{"compound": "CdO₄Rb₂Si", "space_group": "C222₁, #20", "method": "r2SCAN meta-GGA", "nearest-neighbour Si–O distance [Å]": 1.63, "nearest-neighbour Cd–O distance [Å]": 2.17, "nearest-neighbour Rb–O distance [Å]": 2.82}
{"compound": "B₃Si", "space_group": "Imma, #74", "system": "phosphorus dopant on a silicon site, site 8i at 0.23 0.25 0.56", "method": "r²SCAN with HSE06 band edges", "remark": "further charges may be stable", "no. of unpaired electrons for defect charge +1": 0.00, "no. of unpaired electrons for defect charge 0": 1}
{"compound": "Ca2Au3InAl4", "space_group": "P-4m2", "method": "HSE06 hybrid DFT", "DOS near E_F (about ±0.4 eV) [states/eV per atom]": 0.334}
{"compound": "scandium aluminum antimonide Sc₁₀Al₃Sb₃", "space_group": "P6̄2m, #189", "method": "r2SCAN meta-GGA", "stiffness coefficient c11 [GPa]": 164, "stiffness coefficient c12 [GPa]": 52.6, "stiffness coefficient c13 [GPa]": 32.8, "stiffness coefficient c33 [GPa]": 132, "stiffness coefficient c44 [GPa]": 55.1}